Task: estimate the r²SCAN+rVV10 result for In2SnSe in I-42d (remark: the crystal is unstable).
Answer: energy given off on taking up O2 6.65 eV per molecule